Computed values

Task: estimate the r2SCAN result for a neutral Cu vacancy (site 2 of 3) in Cu2GeTe3 [Fdd2] (24-atom cell).
Answer: density of states N(E) averaged over approximately EF ± 0.4 eV 0.305 states/eV per atom

Q: What does BEEF-vdW give for Sc6GeS5 [C2/m, #12]?
A: The density of states N(E) averaged over approximately EF ± 0.4 eV is 0.479 states/eV per atom.